At the r²SCAN+SOC level, MgCaB₁₂ (No. 123) shows a VB spin splitting of 0.00 meV, a spin-splitting parameter α of the valence band of 0.00 eV Å, a CB spin splitting of 0.00 meV and a linear spin-splitting coefficient of the conduction band of 0.00 eV Å.